crystal & space group & case & method & remark & result \\
\hline
Y4ScCu5 & P4/mmm & - & r2SCAN & - & nearest neighbours (Sc–Cu) 2.81 Å; nearest neighbours (Y–Cu) 2.98 Å \\
Ti₂Ga₃ intermetallic & P4/m & - & r2SCAN & - & elastic constant (C16) -1.2 GPa \\
bismuth indium aluminum sulfide (BiInAl₂S₆) & C2/c & p-type carriers & HSE06 + spin-orbit coupling & - & highest power factor over relaxation time (300 K) 4.5 ×10¹⁰ W/(m K² s); highest power factor over relaxation time (600 K) 11 ×10¹⁰ W/(m K² s); highest power factor over relaxation time (900 K) 15 ×10¹⁰ W/(m K² s) \\
TaRhPt₂ intermetallic & Amm2 & - & r2SCAN & - & states at Fermi level with spin-orbit coupling 0.28 per eV per atom; cohesive energy with spin-orbit coupling 6.49 eV/atom \\
lithium tantalum oxide (Li₃TaO₄) & P2/c & conduction-band electrons & r2SCAN + spin-orbit coupling & - & Seebeck coefficient at 600 K (doping 1e+18 per cm³) -738 μV/K; Seebeck coefficient at 600 K (doping 1e+19 per cm³) -540 μV/K; Seebeck coefficient at 600 K (doping 1e+20 per cm³) -346 μV/K; Seebeck coefficient at 600 K (doping 1e+21 per cm³) -168 μV/K \\
Ca₃MnNi₈ intermetallic & R3m & - & r2SCAN & - & net magnetic moment 0.59 μB per atom \\
MgTi2O4 & P21 & - & r2SCAN+U & - & field gradient Vzz (Mg) -1.32 ×10²¹ V/m²; field gradient's asymmetry (Mg) 0.22; quadrupole coupling size (Mg) 6.35 MHz; highest NQR line (Mg) 1.89 MHz \\
K2Cu(CO3)2 & Fdd2 & - & r2SCAN and HSE06 & signs depend on the cell's orientation & piezoelectric stress coefficient (e15) -0.11 C/m²; piezoelectric stress coefficient (e24) -0.13 C/m²; piezoelectric stress coefficient (e31) 0.02 C/m²; piezoelectric stress coefficient (e32) 0.42 C/m²; piezoelectric stress coefficient (e33) -0.08 C/m² \\